Simulation summary

formula; space group; theory; conventional cell volume [Å³]; number of formula units Z
LaY3Se4; Pm-3m; PET-OMAD-S (machine-learned potential); 192.7; 1